DFT results

With AM05, we obtain for MgAg2SnS4 (P-42m) a V/N of 23.8 A^3/atom.